r2SCAN meta-GGA gives Zr$_{2}$AlO [P6$_{3}$/mmc] a net magnetic moment of 0.00 μB per atom.
DFT-LDA gives a nanosheet of InSbSeTe$_{2}$ [R3m] (1 monolayer) a cleavage energy of 0.38 J/m².
DFT-LDA gives 3C-SiC ((110) in-plane biaxial strain of +4.5%) a calculated smallest direct gap of 3.899 eV. In the lab, unstrained SiC (3C, F-43m) shows a smallest direct gap of 6.0 eV (298 K).
r²SCAN+rVV10 predicts that HgB$_{2}$O$_{3}$F$_{2}$ [P31m] has a net magnetic moment of 0.00 μB per atom.
r2SCAN meta-GGA gives LaMnSiN$_{3}$ [C2/m] a formation energy of -1.07 eV per atom.
HSE06 hybrid DFT gives WMoSeS3 [P3m1] a calculated band gap of 1.72 eV.
r²SCAN+rVV10 gives LiMgSiPN4 [I-4] a calculated band gap of 4.16 eV.
r²SCAN+rVV10 predicts that BeTeCl$_{2}$ [I-4m2] has a width of the clear window above the lowest plasmon of 3.17 eV, a width of the hyperbolic range of photon energy of 1.95 eV, a chroma C* of 2, a lightness L* of 88, a redness a* of 0.00 and a yellowness b* of -2.